Crystal & Space group & Theory & Result \\
\hline
copper zinc silicon sulfide & Pmn2$_{1}$, #31 & PET-OMAD-S (machine-learned potential) & unit cell volume 280.7 Å³; number of atoms in the cell 16 \\
tricopper silicide & P6$_{3}$/mmc, #194 & HSE12s & cell volume V (Z = 2) 97.19 Å³ \\
Na$_{3}$Ni$_{11}$Co$_{3}$O$_{28}$ & P1, #1 & r2SCAN+rVV10 & unit cell volume (Z = 1) 466.6 Å³ \\
HfZrCSe & P$\bar{6}$m2, #187 & HSE06 & unit cell volume (Z = 2) 128.0 Å³ \\
Ni$_{3}$Ag & Pm$\bar{3}$m, #221 & OFR2 & unit cell volume (4 atoms) 47.77 Å³ \\
TaMnSi & Pnma, #62 & r2SCAN & unit cell volume (12 atoms) 166.4 Å³ \\
In$_{6}$AlGaN$_{8}$ & Cm, #8 & LDA & unit cell volume (32 atoms) 448.3 Å³ \\
Cu2CdCl4 & P-42m & HSE06 & volume of the conventional unit cell 172.2 Å³; number of formula units Z 1 \\
Ho$_{3}$GeSi$_{4}$ & P$\bar{6}$2c, #190 & r2SCAN & unit cell volume (16 atoms) 316.6 Å³; volume per atom 19.79 Å³ \\
Sc3Te & P21/m & r2SCAN & unit cell volume (Z = 2) 194.9 Å³ \\
Zn2GaAl2 & P-3m1 & optB88-vdW & cell volume V 94.43 Å³; number of atoms in the cell 5; volume per atom 18.89 Å³ \\
CuNi$_{4}$O$_{8}$ & Cm, #8 & r2SCAN+U & unit cell volume (Z = 2) 247.3 Å³ \\
Hf4TiSe5Te5 & P3m1 & rev-vdW-DF2 & conventional cell volume (15 atoms) 400.7 Å³; volume per atom 26.72 Å³ \\
SrMg$_{2}$Ag$_{4}$ & I4/mmm, #139 & r2SCAN & unit cell volume 297.8 Å³; number of atoms in the cell 14 \\
ZnSn2SiO5 & P21 & r2SCAN+rVV10 & cell volume 274.5 Å³; number of atoms in the cell 18 \\
simple cubic arsenic & - & MACE-MPA-0 (machine-learned potential) & volume of the conventional unit cell 20.23 Å³; number of atoms in the cell 1; volume per atom 20.23 Å³ \\
Rb2HgS2 & Ibam & r2SCAN & unit cell volume (20 atoms) 648.6 Å³ \\
lead molybdate & I4$_{1}$/amd, #141 & r2SCAN+rVV10 & volume of the conventional unit cell 404.9 Å³; number of atoms in the cell 24 \\
KBaMo6S6 & P-6 & optPBE-vdW & unit cell volume (14 atoms) 295.4 Å³ \\
Ti$_{2}$MoC$_{2}$Si & P$\bar{6}$m2, #187 & MS-B86bl & unit-cell volume (12 atoms) 143.2 Å³ \\
MgCdSiGeO6 & R3 & SevenNet-0 (machine-learned potential) & volume of the conventional unit cell (hexagonal axes) 292.1 Å³; number of formula units Z 3; volume per atom 9.737 Å³ \\
YNb$_{2}$Fe$_{9}$ & R$\bar{3}$m, #166 & r2SCAN & unit cell volume (hexagonal axes) 504.4 Å³; number of atoms in the cell 36; volume per atom 14.01 Å³ \\
Ag5AsS4Br2 & Amm2 & r2SCAN+rVV10 & volume of the unit cell (24 atoms) 541.9 Å³ \\
Zn2Ga5Al & Pm & r2SCAN+rVV10 & conventional cell volume 146.6 Å³; number of formula units Z 1; volume per atom 18.33 Å³ \\
Cu$_{2}$HfSSe$_{2}$ & C2/m, #12 & BEEF-vdW & cell volume 504.2 Å³; number of formula units Z 4 \\
Sc$_{3}$BiN & R$\bar{3}$m, #166 & HSEsol & conventional cell volume (hexagonal axes, Z = 3) 262.2 Å³ \\
BaRh$_{2}$Sb & R$\bar{3}$m, #166 & r2SCAN & cell volume V (hexagonal axes) 296.7 Å³; number of formula units Z 3; volume per atom 24.73 Å³ \\
silver iodide & Fm$\bar{3}$m, #225 & r2SCAN+rVV10 & cell volume V 223.6 Å³; number of formula units Z 4 \\
GeHfO4 & Cmmm & PET-OMAD-S (machine-learned potential) & unit cell volume 131.0 Å³; number of formula units Z 2 \\
Sc$_{2}$PtSi & Amm2, #38 & r2SCAN+rVV10 & volume of the unit cell 147.3 Å³; number of formula units Z 2 \\
palladium(II) selenide & P4$_{2}$/m, #84 & r2SCAN & unit cell volume 320.8 Å³; number of atoms in the cell 16 \\
La$_{2}$Se & Cmc2$_{1}$, #36 & SevenNet-0 (machine-learned potential) & volume of the conventional unit cell (Z = 4) 400.3 Å³; volume per atom 33.36 Å³ \\